With anisotropic Eliashberg theory in r2SCAN, we obtain for V2RuSi (space group P4122) (spin-orbit: if heavy) an anisotropic Migdal–Eliashberg critical temperature T_c (r²SCAN, SOC-corrected where applicable) of 1.9 K.